DFT results

Q: What does r²SCAN give for TaNi2Pt (I-4m2)?
A: The main component Vzz of the EFG tensor at Ta is -6.15 ×10²¹ V/m², the η of the EFG at Ta is 0.00, the magnitude of e²qQ/h at the Ta site is 472 MHz and the highest Ta NQR frequency is 101 MHz.

Task: estimate the r2SCAN+U result for V2OF5 (P1).
Answer: energy above the convex hull 0.0 meV per atom and D_calc 3.51 g/cm3

Q: What does r2SCAN+rVV10 give for orthorhombic Ba2SbCl (#62)?
A: The calculated minimum direct band gap is 0.86 eV and the calculated SOC-corrected band gap is 0.81 eV.

Q: What does r2SCAN+rVV10 give for tetragonal BiUTe (#129)?
A: The average Bader charge of Bi is -0.47 e, the average Bader charge of U is 1.59 e and the average Bader charge of Te is -1.12 e.

Task: estimate the r²SCAN result for Y4AuAl3 (P4/mmm).
Answer: E_f -0.55 eV/atom

Task: estimate the r²SCAN result for hexagonal WRu7 (#187).
Answer: resistivity temperature coefficient α at 300 K 0.38 % per K, electrical resistivity at 77 K 1.6 micro-ohm cm, 8 nm wire resistivity at 300 K along the best of three axes 19 micro-ohm cm, current-weighted carrier mean free path ℓ (300 K) 7.2 nm, transport relaxation time τtr (Drude model, 300 K) 9.6 fs and carrier thermal conductivity at 300 K according to the Wiedemann–Franz law 51 W/m-K

Q: What does r2SCAN + SOC give for n-type conduction in triclinic In4Sn3O12 (#1)?
A: The absolute Seebeck coefficient S(T = 600 K) at doping level N = 1e+18 cm⁻³ is -376 μV K⁻¹, the absolute Seebeck coefficient S(T = 600 K) at doping level N = 1e+19 cm⁻³ is -189 μV K⁻¹ and the absolute Seebeck coefficient S(T = 600 K) at doping level N = 1e+20 cm⁻³ is -59 μV K⁻¹.

Task: estimate the r2SCAN+SOC result for rhombohedral MgZn4Se2Te3 (#160).
Answer: calculated Eg 0.85 eV

Q: What does r2SCAN + SOC give for n-type conduction in K2NiF4-type Sr2HfO4?
A: The absolute Seebeck coefficient S(T = 600 K) at doping level N = 1e+18 cm⁻³ is -581 μV K⁻¹, the absolute Seebeck coefficient S(T = 600 K) at doping level N = 1e+19 cm⁻³ is -383 μV K⁻¹, the absolute Seebeck coefficient S(T = 600 K) at doping level N = 1e+20 cm⁻³ is -188 μV K⁻¹ and the absolute Seebeck coefficient S(T = 600 K) at doping level N = 1e+21 cm⁻³ is -43 μV K⁻¹.

Q: What does r2SCAN+rVV10 give for K3Pm2SmTe6 (C2/m)?
A: The m*h,b is 0.39 m0, the hole effective mass along a is 0.39 m0 and the hole effective mass perpendicular to the ab plane is 2.0 m0.

Task: estimate the r2SCAN + SOC result for n-type conduction in ReO3-type UO3 (remark: The undoped crystal's own electrons and holes change the coefficient by 10 μV/K or more up to 10¹⁹ per cm³ at 900 K, and the second set's often at heavier doping and lower temperature too. Those values, of which some even have their sign reversed, hang on the gap, and on giving electrons and holes the same relaxation time. r2SCAN usually makes a gap too narrow. HSE06 gives these bands a gap of 2.39 eV).
Answer: absolute Seebeck coefficient S(T = 900 K) at doping level N = 1e+18 cm⁻³ 346 μV K⁻¹, absolute Seebeck coefficient S(T = 900 K) at doping level N = 1e+19 cm⁻³ -551 μV K⁻¹, absolute Seebeck coefficient S(T = 900 K) at doping level N = 1e+20 cm⁻³ -449 μV K⁻¹ and absolute Seebeck coefficient S(T = 900 K) at doping level N = 1e+21 cm⁻³ -262 μV K⁻¹

Task: estimate the r2SCAN shifted to the HSE06 gap result for orthorhombic K2LiTiP2 (#72).
Answer: calculated absorption onset relative to the band gap 0.10 eV, direct absorption onset at α = 10 μm⁻¹ 2.79 eV, α_direct at λ = 589 nm 0.91 per μm and ideal solar cell efficiency for a 0.5 μm thick absorber with direct absorption only 21.0 %

Q: What does r²SCAN give for rhombohedral GaMo4S8 (#160)?
A: The occupation n_4s per Ga atom is 1.0, the occupied Ga 4s band center relative to the valence band maximum is -8.50 eV, the occupation n_4p per Ga atom is 1.7, the occupation n_4d per Mo atom is 5.1, the occupied Mo 4d band center relative to the valence band maximum is -2.88 eV and the occupation n_3p per S atom is 4.4.

Q: What does r2SCAN+U give for trigonal Ba3Fe2NbO9 (#164) (T = 300 K)?
A: The median mean free path of heat-carrying phonons is 13 nm, the thermal-conductivity-weighted median phonon group velocity is 3.2 km s⁻¹ and the thermal-conductivity-weighted median phonon lifetime is 4.3 ps.

Task: estimate the r²SCAN result for half-Heusler TiIrAs.
Answer: Fröhlich coupling constant α for holes 0.326, binding energy of the hole polaron 11 meV, polaron-renormalized hole effective mass 0.82 m0 and averaged LO-phonon energy ELO 34 meV

Task: estimate the r²SCAN result for orthorhombic Pd8ZnAl2 (#71).
Answer: unscreened Drude plasma frequency ħω_p 4.42 eV, lowest principal unscreened plasma frequency 4.03 eV, localized surface plasmon resonance quality factor −ε1/ε2 at 633 nm 0.30, solar absorptance at zero transmittance 36 %, luminous transmittance T_lum for a 10 nm thin film 23 % and energy width ΔE of the hyperbolic window 0.00 eV